Computed values

tetragonal Ba₂PdPt₄Ga₃ in P-4m2, tetragonal | DFT-r2SCAN | Pd quadrupolar coupling magnitude 13.9 MHz | frequency of the uppermost Pd NQR line 4.16 MHz
tetragonal YGe in I4₁/amd, tetragonal, (001) slab, Y termination above Ge | DFT-r2SCAN | outward shift δz of outer Y atoms with respect to mid-slab -0.08 Å
film of C2/c ZrMo₂O₈ (001) on Pnma Sb₂Se₃ (100) | r2SCAN+rVV10 | work of separation (WoS) 0.307 J/m2 | minimum interfacial distance 2.86 Å | interfacial dipole 0.612 eV
tetragonal Sr(NH₂)₂ (strontium amide) in I4₁/amd, tetragonal | DFT-r2SCAN | E_hull 0.0 meV atom⁻¹ | crystal binding energy relative to isolated atoms 3.60 eV/atom | mass per unit volume 2.41 g/cm^3 [lab value: density = 2.45 g/cm³ (anatase type, pycnometry)]
monoclinic Sc₈Fe₂Al in C2/m, monoclinic | DFT-r2SCAN | formation enthalpy -0.01 eV/atom
Sr3La2UN6 in C2/m | DFT-HSE06 | theoretical band gap 2.03 eV
orthorhombic TiCuAl in Imma, orthorhombic | DFT-r2SCAN | V/N 14.5 A^3/atom
film of Fd-3m YNi₂ (100) on P6₃mc GaN (10-10) | r2SCAN+rVV10 | minimum interfacial distance 2.17 Å | interfacial dipole -1.64 eV
hexagonal LuPtSn in P-62m, hexagonal, (30-32) slab | DFT-r2SCAN | workfunction 3.99 eV
defect chalcopyrite zinc gallium telluride in I-4, tetragonal, Li incorporated on the Zn sublattice, in the growth that favours it most | r2SCAN+rVV10 with HSE06 band edges | defect formation energy at the valence band maximum (q = 0) 0.82 eV | defect formation energy at the valence band maximum (q = -1) 0.87 eV
rhombohedral ordered Ga₁.₅Al₀.₅O₃ in R-3, rhombohedral, F incorporated on the O sublattice, site 18f at 0.01 0.7 0.12, in the growth that favours it most | r2SCAN with HSE06 band edges | defect formation energy at the valence band maximum (q = +1) -2.98 eV | defect formation energy at the valence band maximum (q = 0) 2.28 eV
tetragonal RbGaTe₂ in I-42d, tetragonal | HSE06+D3 | formation enthalpy -0.77 eV/atom
monoclinic C₁₆H₉ClF₃N₃O₂ in Pc, monoclinic | r2SCAN+rVV10 | conduction-band density-of-states effective mass 7.9 m_0 | effective DOS Nc (T = 300 K) 5.6e+20 per cm³ | energy separation between the two lowest conduction bands 0.00 eV | effective mass (holes) 5.9 m_0 | density-of-states mass md* for holes 6.6 m_0 | NV (300 K) 4.2e+20 per cm³
monoclinic K₂IrO₄ in C2/m, monoclinic, (001) slab, 11.6 Å film | DFT-HSE06 (remark: doubtful) | theoretical band gap 1.28 eV
orthorhombic CaZn₅Al₂ in Immm, orthorhombic | DFT-r2SCAN | V/N 17.8 A^3/atom
Ta4MnNi in I422 | DFT-r2SCAN | imaginary dielectric function ε2 (interband only) at 3 eV 20 | imaginary dielectric function ε2 (interband only) at 5 eV 13
rhombohedral Ga₂GeTe in R-3m, rhombohedral | RPA@r2SCAN | formation enthalpy 0.05 eV/atom
rhombohedral ScHfPTe in R3m, rhombohedral | DFT-r2SCAN | average atomic basin volume of scandium from Bader analysis 12.1 Å³ | average atomic basin volume of hafnium from Bader analysis 14.3 Å³ | average atomic basin volume of phosphorus from Bader analysis 25.5 Å³ | average atomic basin volume of tellurium from Bader analysis 33.4 Å³
tetragonal Ni₄Ir in I4/m, tetragonal, (110) slab | DFT-r2SCAN | surface energy 2.54 J/m2
hexagonal Ti₆ZnAs₂ in P-62m, hexagonal | DFT-r2SCAN | compression modulus 140 GPa
P4/mmm Ba₂Nb₅O₉ (001)/Cmcm InPO₄ (112) | r2SCAN+rVV10 with HSE06 band edges (remark: this method failed a lab check: a barrier's change between two metals on one substrate) | n-type barrier height 0.16 eV | p-type barrier height 4.36 eV
I-42d AgAlSe2(101) on I-42d CuInSe2(101) | DFT-HSE06 (remark: not checked against measurements) | valence-band edge of AgAlSe₂ above that of CuInSe₂ -0.76 eV | conduction-band edge of AgAlSe₂ above that of CuInSe₂ 0.82 eV
hexagonal Fe₃Ni in P6₃/mmc, hexagonal | DFT-PBEsol | V/N 10.3 A^3/atom
monoclinic K₃Nd₂SmSe₆ in C2/m, monoclinic | r2SCAN+rVV10 (remark: 4f levels left out) | E_hull 0.0 meV atom⁻¹ | mass per unit volume 4.72 g/cm^3
Tl2CuNiCl6 in I4/mmm | r2SCAN+U shifted to the HSE06 gap | zero-frequency electronic refractive index 2.24 | high-frequency relative permittivity 5.02 | optical constant n at 589 nm 3.07 | double refraction at long wavelengths 0.236 | Δn at 589 nm 1.047 | lowest photon energy with direct absorption coefficient α_dir ≥ 1 μm⁻¹ 2.05 eV
rhombohedral Mg₂Pt₃Al₂ in R-3m, rhombohedral | DFT-r2SCAN | elastic constant C11 248 GPa | elastic constant C12 105 GPa | elastic constant C13 79.0 GPa | elastic constant C33 187 GPa | elastic constant C44 73.2 GPa | elastic constant C14 7.4 GPa
tetragonal SmBi₂O₄Cl in P4/mmm, tetragonal, electrons as charge carriers | DFT-HSE06 | S (900 K, doping 1e+18 cm⁻³) -486 uV/K | S (900 K, doping 1e+19 cm⁻³) -291 uV/K | S (900 K, doping 1e+20 cm⁻³) -121 uV/K
KZnSb in P-6m2, (0001) surface | DFT-r2SCAN (remark: may be polar) | surface energy 0.70 J/m2
Fe6Al3VSi2 in Cmmm | DFT-PBEsol | lowest optical phonon frequency at Γ (imaginary shown as negative) 186.0 1/cm
Li2MgTiO4 in I-4m2, neutral Ti-on-Mg antisite, 40-atom cell, from the pure elements | DFT-PBEsol | formation energy -0.67 eV
rhombohedral Pt₄GeSe₅ in R-3m, rhombohedral | DFT-r2SCAN | theoretical band gap 0.00 eV
orthorhombic Ba₂YInTe₅ in Cmc2₁, orthorhombic, (100) slab, Ba₂YInTe₅ termination above Ba₂YInTe₅ | r2SCAN+rVV10 | outward shift δz of outer Ba atoms with respect to mid-slab -0.18 Å | outward shift δz of outer Y atoms with respect to mid-slab -0.53 Å | outward shift δz of outer In atoms with respect to mid-slab -0.39 Å